Computed values

* CdCsPt$_2$ (space group P6$_3$/mmc, no. 194): PBE net magnetic moment 0.00 μB/formula unit
* O$_7$SrTa$_2$Tl$_2$ (space group C2/m, no. 12): r2SCAN+rVV10 net magnetic moment 0.00 μB/formula unit
* B$_4$FeMn$_3$Si (space group Immm, no. 71): r2SCAN net magnetic moment 0.00 μB/formula unit
* Cs$_2$F$_8$Zn$_3$ (space group C2/m, no. 12): r2SCAN net magnetic moment 0.00 μB/formula unit
* BiSe$_4$SrY (space group P2/m, no. 10): r2SCAN+rVV10 net magnetic moment 0.00 μB/formula unit
* V2GaN (space group P63/mmc): r2SCAN net magnetic moment 0.00 μB/formula unit
* CdMnSb (space group P4/nmm, no. 129): r2SCAN net magnetic moment 0.00 μB/formula unit
* GeHg$_2$O$_4$ (space group Pnma, no. 62): HSE06 net magnetic moment 0.00 μB/formula unit
* Al$_2$CoTi$_2$ (space group R3m, no. 160): PBEsol net magnetic moment 0.37 μB/formula unit
* LaPS (space group P2$_1$/m, no. 11): PBE net magnetic moment 0.00 μB/formula unit
* AlSeSi (space group R$\bar{3}$m, no. 166): r2SCAN+D4 net magnetic moment 0.00 μB/formula unit
* IrMn$_3$O (space group P$\bar{4}$m2, no. 115): PBE (remark: another spin order may be lower) net magnetic moment 0.51 μB/formula unit
* TiWCN (space group P3m1): PBEsol net magnetic moment 0.45 μB/formula unit
* CuO$_{27}$Zn$_{26}$ (space group I4/mmm, no. 139): r2SCANh (remark: the magnetic order is undecided) net magnetic moment 1.00 μB/formula unit
* Fe$_{17}$Mn$_{12}$ (space group I$\bar{4}$3m, no. 217): r2SCAN net magnetic moment 45.80 μB/formula unit
* SrGePN3 (space group P3121): r2SCAN net magnetic moment 0.00 μB/formula unit